DFT results

r²SCAN run on Ba5Ga2Ge (I4/mcm) finished: magnetic moment per formula unit = 1.7 μB